Calculated properties

Within DFT-PBEsol, a neutral cerium-on-nickel antisite defect in CeNi2Si2 (I4/mmm) (25-site supercell) is found to have an average DOS within approximately ±0.4 eV of the Fermi level of 1.441 states/eV per atom.
Cl substituting for O in UOTe (P4/nmm) (1 in 8) was studied in DFT-r2SCAN (remark: doubtful: the cells may be in different spin or electronic states, so their differences needn't come from the stated change), where its average DOS within approximately ±0.4 eV of the Fermi level equals 0.535 states/eV per atom and its DOS spin polarization near E_F equals 94.15 %.
NiIn6Bi2 (P31m) was studied in BEEF-vdW, where its average DOS within approximately ±0.4 eV of the Fermi level equals 0.467 states/eV per atom.
Within DFT-HSE06, Y2ScN2 (Cm) is found to have an average DOS within approximately ±0.4 eV of the Fermi level of 0.271 states/eV per atom and an E_mix (ref. Sc3N2 and Y3N2, both P-3m1) of 58.66 meV/atom.
Within DFT (LDA), a neutral ruthenium-on-beryllium antisite defect (site 1 of 2) in Be2Ru (P6_3/mmc) (36-site supercell) is found to have an average DOS within approximately ±0.4 eV of the Fermi level of 0.647 states/eV per atom.
Within r2SCAN+rVV10, a neutral La-on-Ir antisite in LaCoIrGe2 (I-4m2) (25-atom cell) is found to have an average DOS within approximately ±0.4 eV of the Fermi level of 0.560 states/eV per atom.
Within DFT-PBEsol, the neutral calcium vacancy (site 2 of 4) in Ca7Sn2GeN2 (Cmmm) (24-site supercell) is found to have an average DOS within approximately ±0.4 eV of the Fermi level of 0.359 states/eV per atom.
Within DFT-PBEsol, NbPtSi (Pnma) is found to have an average DOS within approximately ±0.4 eV of the Fermi level of 0.577 states/eV per atom.